Calculations on tetragonal ErPS4 in I41/acd, No. 142 with r2SCAN yield a field gradient Vzz (P) of 0.51 ×10²¹ V/m² and a field gradient's asymmetry (P) of 0.59. Calculations on the (110) surface of CaSc4Ni5 in P4/mmm (9.0 Å film) with MACE-MPA-0 (machine-learned potential) yield a surface energy of 0.98 J/m². Calculations on orthorhombic Ag2Cu4Pt in Imm2, No. 44 (+3.6% uniaxial strain along [100]) with PBEsol yield a volume of 13.5 Å³ per atom. With HSE12s, we obtain for orthorhombic MgNY3 in Pmmm, No. 47 (remark: without LO-TO splitting) a top optical phonon of 368 cm⁻¹. Calculations on orthorhombic Ag2Eu in Imma, No. 74 with r2SCAN yield an elastic constant (C11) of 89.5 GPa, an elastic constant (C12) of 32.0 GPa, an elastic constant (C13) of 56.2 GPa, an elastic constant (C22) of 67.3 GPa, an elastic constant (C23) of 33.2 GPa and an elastic constant (C33) of 85.7 GPa. With r2SCAN with HSE06 band edges, we obtain for interstitial H in Zn2Ti3O8 in P4332 (remark: further charges may be stable) a zero phonon line (hole capture at charge 0) of 3.86 eV, a relaxation energy (hole capture at charge 0) of 0.77 eV, a mean phonon energy (hole capture at charge 0) of 75 meV, a lower bound on the Huang Rhys factor (hole capture at charge 0) of 10.2, a classical barrier to nonradiative capture (hole capture at charge 0) of 3.11 eV and an emission peak if radiative (hole capture at charge 0) of 3.09 eV. With r2SCAN, we obtain for a dilute Nb impurity in rhombohedral ordered Hf0.75Ti0.25N in R-3m, No. 166 a heat of solution of Nb of -0.89 eV, a heat of solution of Nb at saturation of 0.02 eV and a change of volume by one atom of Nb of -1.1 Å³. Calculations on AgZnNbO4 in I-4 (+1.5% biaxial strain in the (001) plane, other dimensions held) with PET-OMat-S+D3(BJ) (machine-learned potential) yield an energy relative to the unstrained cell of 2.252 meV/atom and a mean in-plane stress, positive in tension of 1.405 GPa. With SevenNet-0 (machine-learned potential), we obtain for orthorhombic AuBaLaTe3 in Cmcm, No. 63 an energy of formation of -1.38 eV per atom. Calculations on orthorhombic C4H8BrNO2 in P212121, No. 19 with HSE06 yield a calculated band gap of 5.87 eV. With r2SCAN+rVV10, we obtain for monoclinic Br7Cu2Pb2 in C2/m, No. 12 an energy above hull of 94 meV/atom, a cohesive energy of 2.93 eV/atom, a density of 5.14 g/cm³ and a formation energy with spin-orbit coupling of -0.617 eV/atom. Calculations on Ge41As28Te31 glass with r2SCAN+rVV10 (remark: a learned potential made the glass) yield a density of 5.36 g/cm³. With PBEsol+SOC, we obtain for tetragonal LuOSn in P4/nmm, No. 129 (on the lattice of GdSnO) a density of states within about 0.2 eV of the Fermi level of 0.198 states/eV per atom. Calculations on orthorhombic Ga3GeLa in Cmcm, No. 63 with r2SCAN yield a quadrupole coupling size (Ge) of 38.7 MHz and a highest NQR line (Ge) of 5.94 MHz. Calculations on hexagonal Pd2SbTe in P-6m2, No. 187 with r2SCAN, intrinsic part, bands filled at 300 K yield a spin Hall conductivity in r2SCAN with the spin along its own flow of 366 ħ/e S/cm and a spin Hall conductivity in r2SCAN of 148 ħ/e S/cm. With PBEsol+U+SOC, we obtain for orthorhombic Ga3P2Se in Immm, No. 71 a density of states within about 0.2 eV of the Fermi level of 0.305 states/eV per atom. With r2SCAN+rVV10, we obtain for C2/c Cu6Sn5(100) on I41/amd TiO2(101) a shortest distance across of 1.94 Å and an interface dipole of -0.60 eV. Calculations on a MgO(100) [Fm-3m]/AuI(001) [P42/ncm] heterostructure, fit 2 with r2SCAN+rVV10 with HSE06 band edges yield a valence offset (film less substrate) of -1.39 eV and a conduction offset (film less substrate) of 3.20 eV. Calculations on trigonal Cu2LaP2 in P-3m1, No. 164 with PBEsol yield a bulk modulus of 107 GPa. With r2SCAN, we obtain for monoclinic ordered In0.5Ga1.5O3 in Cm, No. 8 (at 300 K) a lattice thermal conductivity (a) of 3.5 W/(m K), a lattice thermal conductivity (b) of 5.9 W/(m K) and a lattice thermal conductivity (c) of 2.3 W/(m K). Calculations on monoclinic GeLa2MgO6 in C2/m, No. 12 with PBEsol yield a lowest optical phonon at the zone centre (negative if imaginary) of 75.37 cm⁻¹, a mean electronic relative permittivity of 4.779 and a long-wavelength refractive index (mean over directions) of 2.186. Calculations on (TiO2)0.536(GeO2)0.372(Al2O3)0.093 glass with r2SCAN+rVV10 (remark: a learned potential made the glass; this method failed its lab check; its conductivities tend to be low) yield a Allen-Feldman thermal conductivity at 300 K of 0.960 W/(m K) and a thermal diffusivity at 300 K of 0.405 mm²/s. With HSE06+D3, we obtain for C5N4 in R3c (+4.5% shear strain between [1-100] and [11-20]) (remark: doubtful) a mean electron mass of 2.35 electron masses. Calculations on trigonal Cd5MgSe3Te3 in P3m1, No. 156 with PBEsol (remark: doubtful: the gap is so narrow that the bands may be inverted) yield a mean electron mass of 0.06 electron masses.